{"compound": "K2PbSnSb2", "space_group": "P3m1", "system": "at the lattice parameters of K2PbSnAs2", "method": "HSE12s", "computed smallest direct gap [eV]": 1.228}
{"compound": "InAlSTe", "space_group": "Pm", "method": "DFT-PBEsol", "computed smallest direct gap [eV]": 1.322}